1. MgSc2O (space group R-3m, No. 166): HSE12 cell volume V (hexagonal axes) 205.6 Å³, number of formula units Z 3, volume per atom 17.13 Å³
2. ordered Sn0.5Ge0.5O2 (space group Cmmm, No. 65): PET-MAD-S 1.6+D3(BJ) (machine-learned potential) cell volume V (12 atoms) 127.3 Å³
3. MgPd2Al (space group Fm-3m): MS2 cell volume V 235.3 Å³, number of atoms in the cell 16, volume per atom 14.71 Å³
4. Ga2Al2NP3 (space group P3m1, No. 156): GGA-PBEsol cell volume V 141.4 Å³, number of atoms in the cell 8